Computed values

Task: estimate the r2SCAN result for Sr₅CrN₅ in C2/m.
Answer: B/G 1.79, longitudinal wave velocity 4.63 km/s, sound velocity vT (shear mode) 2.62 km/s, average sound speed v_avg 2.92 km/s, θ_Debye 313 K and κph,min 0.71 W/m-K

Task: estimate the r2SCAN+rVV10 and r2SCAN result for Mg₂Cd₂TeSe₃ in C2.
Answer: wavenumber of the most intense Raman band 65 cm-1, area percentage of the strongest Raman peak 38, differential Raman cross section per unit volume of the strongest line 240 ×10⁻⁹ per cm per sr, Raman efficiency summed over all modes 620 ×10⁻⁹ per cm per sr and orientationally averaged clamped-ion permittivity 5.41